Simulation summary

compound & symmetry & method & remark & result \\
\hline
Pb$_2$Sn$_5$Si$_3$ & Imm2 & GGA-PBEsol & - & unit cell volume (20 atoms) 615.2 Å³; volume per atom 30.76 Å³ \\
H$_6$O$_{13}$N$_4$ & P1 & r2SCAN+rVV10 & - & unit cell volume (23 atoms) 259.2 Å³; volume per atom 11.27 Å³ \\
InNb$_4$C$_2$S & P-6m2 & r2SCAN-L & - & unit cell volume 119.2 Å³; number of atoms in the cell 8; volume per atom 14.89 Å³ \\
HfTiMoZn & P4mm & DFT-LDA & - & unit cell volume (Z = 1) 63.79 Å³ \\
FeMn$_3$U$_2$Ge$_4$ & P4/nmm & r²SCAN & - & unit cell volume 361.0 Å³; number of atoms in the cell 20 \\
Ti$_2$HfZr$_3$Ge$_2$P & Amm2 & mBEEF & - & unit cell volume (Z = 2) 320.2 Å³; volume per atom 17.79 Å³ \\
CoLa$_2$SrBaTe$_2$O$_{12}$ & R3 & r²SCAN & - & unit cell volume (hexagonal axes, 57 atoms) 766.1 Å³ \\
SnZnSbP & Cc & r²SCAN & - & unit cell volume 426.9 Å³; number of atoms in the cell 16 \\
AgAuF$_6$ & P312 & r2SCAN+SOC & - & unit cell volume (8 atoms) 117.8 Å³; volume per atom 14.72 Å³ \\
InZnRhIr & P-43m & BEEF-vdW & - & unit cell volume (16 atoms) 251.2 Å³ \\
Zr$_3$CdN$_4$ & I4/mmm & r²SCAN & - & unit cell volume (Z = 2) 197.8 Å³ \\
zinc-blende silver bromide & - & MS0 & - & unit cell volume (8 atoms) 245.3 Å³; volume per atom 30.66 Å³ \\
Al$_3$Ga$_3$N$_5$As & Cm & PBE+D4 & - & unit cell volume (24 atoms) 302.7 Å³; volume per atom 12.61 Å³ \\
AgBaO$_4$ & P-1 & LDA+U & - & unit cell volume 177.8 Å³; number of atoms in the cell 12; volume per atom 14.82 Å³ \\
Ga5N2PSb2 & R3m & PET-MAD-S 1.6 (machine-learned potential) & - & unit cell volume (hexagonal axes, Z = 3) 584.0 Å³ \\
SnIn$_2$MgO$_6$ & P-6m2 & HSE & - & unit cell volume (Z = 1) 125.8 Å³ \\
AgAlO2 & P63/mmc & GGA-PBEsol & - & unit cell volume 87.91 Å³; number of formula units Z 2 \\
zinc tin nitride & P3m1 & GGA-PBEsol & - & unit cell volume (Z = 1) 54.10 Å³ \\
Co$_5$Ca$_3$O$_{10}$ & Cm & r2SCAN+U & - & unit cell volume 382.0 Å³; number of formula units Z 2 \\
Sb$_4$SeTe$_5$ & C2/m & SevenNet-0+D3(BJ) (machine-learned potential) & - & unit cell volume 612.0 Å³; number of atoms in the cell 20; volume per atom 30.60 Å³ \\
NH$_4$PCl$_4$ & C2/m & r2SCAN+D4 & - & unit cell volume 813.6 Å³; number of atoms in the cell 40 \\
Fe$_2$MnSi$_3$ & Cmmm & HSE & doubtful & unit cell volume (12 atoms) 167.1 Å³; volume per atom 13.92 Å³ \\
Bi$_2$RuZr$_6$ & P-62m & r²SCAN & - & unit cell volume 203.2 Å³; number of formula units Z 1 \\
Ga$_2$Cu$_9$Sc$_3$ & Immm & r²SCAN & - & unit cell volume 407.1 Å³; number of formula units Z 2 \\
Ti3Mo3PdAl & R3 & EAM (force field) & - & unit cell volume (hexagonal axes, Z = 3) 407.8 Å³ \\
SnIn$_5$ & R32 & PET-MAD-S 1.6 (machine-learned potential) & - & unit cell volume (hexagonal axes, 18 atoms) 473.2 Å³ \\
tetragonal K4OBrI & I4mm & GGA-PBEsol & - & unit cell volume 452.8 Å³; number of atoms in the cell 14; volume per atom 32.34 Å³ \\
palladium & R-3m & r²SCAN & - & unit cell volume (hexagonal axes, 9 atoms) 134.6 Å³ \\
Cu4SnGeTe6 & Cm & PET-MAD-S 1.6 (machine-learned potential) & - & unit cell volume (24 atoms) 667.3 Å³ \\
AlFeRh$_2$ & Fm-3m & r²SCAN & - & unit cell volume 213.1 Å³; number of formula units Z 4 \\
hexagonal close-packed xenon & - & r2SCAN+rVV10 & - & unit cell volume (2 atoms) 115.2 Å³ \\
FeCaN & P4$_2$/mmc & GGA-PBEsol & - & unit cell volume 88.62 Å³; number of formula units Z 2 \\